Computed values

[DFT-r2SCAN] sodium permanganate (NaMnO4) (I41/a, #88), (001) surface plane: E_vac − E_VBM (slab's XC functional) = 8.13 eV, surface electron affinity (EA) from the exchange-correlation functional used for the slab = 6.39 eV
[r2SCAN+rVV10] lithium dihydrogen arsenate (LiH2AsO4) (Fdd2, #43): total magnetic moment per atom = 0.00 μB/atom
[r2SCAN+rVV10] Rb2PdBi2 (Cmcm): total magnetic moment per atom = 0.00 μB/atom
[r2SCAN+rVV10] TlPbCl3 (R3c): mass per unit volume = 5.54 g/cm3, energy relative to competing phases = 59 meV/atom, E_coh per atom = 3.20 eV atom⁻¹